Calculated properties

An aluminum-for-titanium substitution in BaTi$_{4}$O$_{9}$ in Pmmn, #59 (4e site, x = 0.25, y = 0.54, z = 0.69, in the growth limit that most favours the defect) was studied in r2SCAN with HSE06 band edges (remark: further charges may be stable), where its formation energy with Fermi level at valence band top (charge +2) equals -0.97 eV and its formation energy with Fermi level at valence band top (charge -1) equals 2.78 eV.
Within r2SCAN with HSE06 band edges, a fluorine-for-oxygen substitution in MgZn$_{7}$O$_{8}$ in Cm, #8 (under growth conditions most conducive to the defect, on the 2a site at (0.78, 0, 0.67)) (remark: further charges may be stable) is found to have a formation energy with Fermi level at valence band top (charge +1) of -1.67 eV and a formation energy with Fermi level at valence band top (charge 0) of 1.10 eV.
Within r2SCAN with HSE06 band edges, interstitial Zr in SrZrF6 in Cmme (in the growth that favours it most) (remark: further charges may be stable) is found to have a formation energy with Fermi level at valence band top (charge +4) of -19.45 eV, a formation energy with Fermi level at valence band top (charge +3) of -15.09 eV, a formation energy with Fermi level at valence band top (charge +2) of -9.91 eV, a formation energy with Fermi level at valence band top (charge +1) of -2.81 eV and a formation energy with Fermi level at valence band top (charge 0) of 4.42 eV.
A missing oxygen atom in C$_{15}$H$_{13}$ClN$_{2}$O$_{2}$S in P-1, #2 (2i, frac. coords. 0.34 0.94 0.33, atomic μ fixed by the host's decomposition phases) was studied in r2SCAN+rVV10 with HSE06 band edges (remark: Its formation energy is below zero at every Fermi level, so either the crystal takes up this defect in bulk, or a competing phase that would limit it isn't listed), where its formation energy with Fermi level at valence band top (charge 0) equals -1.05 eV.
A fluorine-for-oxygen substitution in berlinite (AlPO$_{4}$) in P3$_{1}$21, #152 (Wyckoff 6c, x = 0.12, y = 0.71, z = 0.27, in the chemical potential limit that most favors the defect) was studied in r2SCAN with HSE06 band edges, where its formation energy with Fermi level at valence band top (charge +1) equals -2.05 eV, its formation energy with Fermi level at valence band top (charge 0) equals 2.59 eV and its formation energy with Fermi level at valence band top (charge -1) equals 7.00 eV.
Within r2SCAN with HSE06 band edges, a missing copper atom in La$_{3}$CuSiS$_{7}$ in P6$_{3}$, #173 (in the growth regime where the defect forms most readily) (remark: further charges may be stable) is found to have a formation energy with Fermi level at valence band top (charge +1) of 0.77 eV, a formation energy with Fermi level at valence band top (charge 0) of 0.90 eV and a formation energy with Fermi level at valence band top (charge -1) of 1.32 eV.
An oxygen interstitial in Zr$_{3}$GeO$_{8}$ in I-42m, #121 (in the growth regime where the defect forms most readily) was studied in r2SCAN with HSE06 band edges, where its formation energy with Fermi level at valence band top (charge 0) equals 3.33 eV, its formation energy with Fermi level at valence band top (charge -1) equals 6.11 eV and its formation energy with Fermi level at valence band top (charge -2) equals 7.96 eV.
Within r2SCAN with HSE06 band edges, a missing aluminum atom in La$_{3}$BeAlS$_{7}$ in P6$_{3}$, #173 (in the growth regime where the defect forms most readily) (remark: further charges may be stable) is found to have a formation energy with Fermi level at valence band top (charge -1) of 2.25 eV and a formation energy with Fermi level at valence band top (charge -3) of 3.42 eV.